At the PET-OMat-S (machine-learned potential) level, rhombohedral GaAlS3 (space group R3c) shows a mean atomic volume of 18.1 A^3/atom.